{"formula": "Y3VO6", "sg": "Cmc21", "xc": "r²SCAN+U", "cell volume [Å³]": 527.6, "number of atoms in the cell": 40}